DFT results

* SiS2-type BeI2, point defect V_I: r2SCAN+rVV10 with HSE06 band edges transition level ε(+1/0) measured from the VBM 2.41 eV, donor ionization energy (+1/0) 2.37 eV, acceptor ionization energy (0/−1) 3.37 eV, transition level ε(0/−1) measured down from the CBM 1.41 eV
* V2PaScO8 [I-4]: r2SCAN meta-GGA magnitude of the spin contribution to the vanadium magnetic moment in the presence of SOC 0.71 μ_B, total spin moment (SOC included) 1.99 μB per formula unit
* Ba2Cu(AsO4)2 [P-1]: r2SCAN meta-GGA bulk elastic modulus 58 GPa
* Pt12AgZn3 [P4/mmm]: r2SCAN meta-GGA average atomic basin volume of platinum from Bader analysis 16.5 Å3, average atomic basin volume of silver from Bader analysis 13.3 Å3, average atomic basin volume of zinc from Bader analysis 9.7 Å3
* C5H5BO4 [P2_1/c]: r2SCAN+rVV10 O 2p PDOS per atom integrated over occupied states 4.6, occupied O 2p band centre relative to the VBM -4.73 eV
* Ca2GaSbP [P21/m]: r2SCAN+rVV10 Ca 3d projected DOS at the Fermi level (states/eV per Ca atom) 0.28, Ga 4s projected DOS at the Fermi level (states/eV per Ga atom) 0.088, Ga 4p projected DOS at the Fermi level (states/eV per Ga atom) 0.52, Sb 5s projected DOS at the Fermi level (states/eV per Sb atom) 0.020, Sb 5p projected DOS at the Fermi level (states/eV per Sb atom) 0.38, P 3p projected DOS at the Fermi level (states/eV per P atom) 0.19
* C5H6NO3P [Pna21]: r2SCAN with spin–orbit coupling valence-band spin-splitting energy 0.00 meV, spin splitting of the conduction band 0.00 meV
* Cr5Rh [P4/mmm]: r2SCAN meta-GGA average atomic basin volume of chromium from Bader analysis 12.3 Å3, average atomic basin volume of rhodium from Bader analysis 17.8 Å3
* VNi5 [C2/m]: MEAM (force field) bulk elastic modulus 193 GPa
* MoWSSe3 [R3m]: GFN1-xTB (tight binding) (remark: doubtful: it relaxed to a cell whose proportions differ from the given one's by over 8%) calculated widest gap in the density of states around EF 0.801 eV, calculated HOMO-LUMO gap 0.801 eV
* PdTiSi2 [Pmmm]: AM05 volume 13.8 A^3/atom
* ZrGeSi [Cmcm]: r2SCAN meta-GGA real relative permittivity (n² − k²) at 633 nm 8.5, imaginary permittivity ε″ at 633 nm 30
* La5InTe4 [I4/m]: r2SCAN+rVV10 intensity reflection coefficient at 450 nm 21 %, intensity reflection coefficient at 550 nm 32 %, intensity reflection coefficient at 633 nm 37 %, intensity reflection coefficient at 650 nm 38 %
* CuLaO2 [P6_3/mmc], (0001) plane strained biaxially by +1%: PET-MAD-S 1.6 (machine-learned potential) κl,avg (300 K) 11.63 W m⁻¹ K⁻¹, κph(300 K) perpendicular to the c axis 10.29 W m⁻¹ K⁻¹, phonon thermal conductivity along the c-axis at 300 K 14.31 W m⁻¹ K⁻¹, mean phonon thermal conductivity κph at 300 K, excluding phonon-isotope scattering 11.67 W m⁻¹ K⁻¹
* GaIn2Se2S [P3m1], at 0.5 GPa: rev-vdW-DF2 calculated band gap 0.31 eV
* AuPtPdV [P4mm]: r2SCAN meta-GGA principal component of the electric field gradient at the vanadium site 3.59 ×10²¹ V/m², magnitude of the V quadrupole coupling constant 4.52 MHz, frequency of the uppermost V NQR line 0.964 MHz, principal component of the electric field gradient at the palladium site 2.47 ×10²¹ V/m², quadrupole asymmetry parameter for palladium 0.48
* BaBAsO5 [P3121]: r2SCAN meta-GGA αe 2.94, electron-polaron binding energy Eb 154 meV, polaronic electron mass 0.99 m_e, average ħω_LO 50 meV
* KB5O9H2 [P2_1/c]: r2SCAN meta-GGA energy above the convex hull 0.0 meV per atom, cohesive energy of the solid 5.98 eV per atom, mass density 2.13 g/cm3
* Li2VO2(PO4) [Pna21], at 300 K: r2SCAN meta-GGA 50% thermal conductivity accumulation frequency 70 1/cm, 90% thermal conductivity accumulation frequency 150 1/cm
* tetragonal ZrO2, +1% uniaxial strain parallel to [100]: r2SCAN meta-GGA wavenumber of the lowest-lying optical phonon at the Brillouin zone centre (negative if imaginary) 73.75 1/cm, κl,avg (300 K) 5.049 W m⁻¹ K⁻¹, κph(300 K) perpendicular to the c axis 5.626 W m⁻¹ K⁻¹, phonon thermal conductivity along the c-axis at 300 K 3.896 W m⁻¹ K⁻¹, mean phonon thermal conductivity κph at 300 K, excluding phonon-isotope scattering 5.065 W m⁻¹ K⁻¹; vs observed: unstrained ZrO2 (tetragonal, P42/nmc): thermal conductivity = 2.5 W/(m K) (ceramic, 293 K, Y2O3-stabilised (Y-TZP)), thermal conductivity = 3 W/(m K) (ceramic, yttria-stabilised (Y-TZP))
* ReScNa2O6 [R-3]: HSE06 hybrid DFT calculated smallest direct gap 2.92 eV, calculated energy gap including spin-orbit interaction 2.85 eV, calculated min. direct gap (incl. SOC) 2.85 eV
* In4MgSc2Y [R-3m]: r2SCAN meta-GGA abs. cross section per particle volume (small sphere in water, 400–700 nm) 15 μm²/μm³, abs. cross section per particle volume (small sphere in water, 700–1350 nm) 4.7 μm²/μm³
* Ba2CeScO6 [I4/m]: HSE06 hybrid DFT calculated band gap 0.00 eV
* Ti3InN [Pm-3m], -1.2% biaxial strain in the (111) plane: GGA-PBEsol strain energy per atom 2.441 meV per atom, half-trace of the in-plane stress tensor (compression negative) -2.575 GPa
* NbHfAgO5 [C2/c]: GGA-PBEsol formation energy from the elements -2.41 eV per atom
* MgSnP14 [Pnma]: r2SCAN shifted to the HSE06 gap long-wavelength index of refraction 2.97, optical permittivity ε_opt 8.82, refractive index at 589 nm 3.36, Δn (long-wavelength limit) 0.353, Δn at 589 nm 0.521, energy at which direct absorption first reaches 1 per micrometre 2.28 eV
* Rb2TlAuH6 [Fm-3m]: GGA-PBEsol bulk elastic modulus 27 GPa
* ScBiBa2O6 [Fm-3m], free carriers (electrons): HSE06 with spin–orbit coupling peak thermoelectric power factor per relaxation time at 300 K 11 ×10¹⁰ W/(m K² s), peak thermoelectric power factor per relaxation time at 600 K 30 ×10¹⁰ W/(m K² s), peak thermoelectric power factor per relaxation time at 900 K 50 ×10¹⁰ W/(m K² s)
* In2BaTe4 [P4/nbm]: HSE06 hybrid DFT optical permittivity ε_opt 7.28, RI 2.70, birefringence Δn 0.402, R (below Eg) 0.211, electronic polarizability 42.4 Å³ per formula unit
* Ir3CuBa2O12 [C2/m]: r2SCAN meta-GGA nearest-neighbour Ir–O distance 1.78 angstrom, nearest-neighbour Cu–O distance 1.85 angstrom, nearest-neighbour Ba–O distance 2.56 angstrom
* Bi2Te2O7 [C2/m]: r2SCAN meta-GGA Te 5p PDOS per atom integrated over occupied states 1.9, occupied Te 5p band centre relative to the VBM -4.45 eV, O 2p PDOS per atom integrated over occupied states 5.0, occupied O 2p band centre relative to the VBM -2.83 eV
* Ag(111) (Fm-3m) grown on Pt(111) (Fm-3m): r2SCAN+rVV10 work of separation 3.07 J m⁻², minimum distance across the interface d_min 2.65 angstrom, contact potential difference Φ(Ag) − Φ(Pt) -1.34 eV